First-principles data

* MgCd7Te8 in F-43m, no. 216, p-type carriers: HSE06 with spin–orbit coupling Seebeck coefficient S at T = 300 K and doping concentration 1e+18 cm⁻³ 473 μV/K, Seebeck coefficient S at T = 300 K and doping concentration 1e+19 cm⁻³ 279 μV/K, Seebeck coefficient S at T = 300 K and doping concentration 1e+20 cm⁻³ 111 μV/K, Seebeck coefficient S at T = 300 K and doping concentration 1e+21 cm⁻³ 29 μV/K